DFT-r2SCAN run on La2Au in Pnma finished: cell volume = 368.3 Å³, number of formula units Z = 4